Computed values

Formula	Space group	Functional	Remark	Result
LiAgAu₂Ti₂O₆	Cmcm, #63	r2SCAN	no self-trapped carrier was found	energy gain on self-trapping of an excess electron 0.00 eV
CaHf15O31	P1	r2SCAN	-	energy gain on self-trapping of an excess electron 1.12 eV; electron polaron level depth (E_CBM − ε_pol) 2.29 eV; depth of the small electron polaron state localised on hafnium 2.29 eV
LuSiO₃	P4₁2₁2, #92	r2SCAN	-	energy gain on self-trapping of an excess electron 1.01 eV; electron polaron level depth (E_CBM − ε_pol) 2.41 eV; small electron polaron binding energy on a metal or metalloid site 1.01 eV
TaNbO5	Pmc21	r2SCAN+rVV10	no self-trapped carrier was found	energy gain on self-trapping of an excess electron 0.00 eV